Simulation summary

| formula | symmetry | theory | result |
|---|---|---|---|
| Al1 Cu1 Sc1 | P$\bar{6}$2m | r2SCAN meta-GGA | elastic modulus c$_{11}$ 183 GPa; elastic modulus c$_{12}$ 43.6 GPa; elastic modulus c$_{13}$ 96.9 GPa; elastic modulus c$_{33}$ 109 GPa; elastic modulus c$_{44}$ 95.5 GPa |
| Hf2 Mo1 Sn1 | P4/mmm | r2SCAN meta-GGA | lightness in the CIE L*a*b* color space 77; a* coordinate in CIELAB color space 1; b* (CIELAB color) -2; chroma C* 2 |